Calculated properties

RhPSe (space group Pca2_1, #29) by r2SCAN => electron effective mass m* 0.45 m_e
AuRa2 (space group Pnnm, #58) by r2SCAN => partial DOS of Ra 6d states at EF per eV and Ra atom 0.78, partial DOS of Au 5d states at EF per eV and Au atom 0.023
ordered AgSe0.5S1.5 (space group Cc, #9) by r2SCAN => directional harmonic mean hole mass ⟨1/mh*⟩⁻¹ 1.118 m_e
ordered Mg0.2Hg0.8Te (space group I-4m2, #119), neutral Hg vacancy (V_Hg) by r2SCAN+rVV10 => net magnetic moment of the vacancy supercell relative to the pristine supercell 0.00 Bohr magnetons
Ca7H12At2 (space group P-6) by r2SCAN => energy above the convex hull 69 meV atom⁻¹, calculated density 3.73 g/cm3, ΔEf with SOC -0.717 eV/atom
TlBi (space group Pm-3m) by r2SCAN+rVV10 => atomic volume 30 A^3/atom
MgCd2S3 (space group Imm2), electrons by r2SCAN+SOC => absolute Seebeck coefficient S(T = 600 K) at doping level N = 1e+18 cm⁻³ -388 uV/K, absolute Seebeck coefficient S(T = 600 K) at doping level N = 1e+19 cm⁻³ -200 uV/K, absolute Seebeck coefficient S(T = 600 K) at doping level N = 1e+20 cm⁻³ -65 uV/K
Mg3AsN (space group P4/mbm) by r2SCAN+SOC => 900 K intrinsic carrier concentration 3.3e+14 per cm³
4H-SiC, migration of the Ga interstitial, singly positive by r2SCAN (remark: this method missed its lab check) => migration energy within the (0 0 1) plane 1.76 eV
IrCo2 (space group Cm, #8) by r2SCAN => atomic volume 12 A^3/atom
film of fcc Au(100) on orthorhombic CoAsS(010) by r2SCAN+rVV10 => minimum atom–atom distance between film and substrate 2.41 Å, potential step due to the interface dipole 0.19 eV
AlZn2Pt2PdZr3 (space group Amm2, #38) by r2SCAN => formation energy per atom -0.9 eV/atom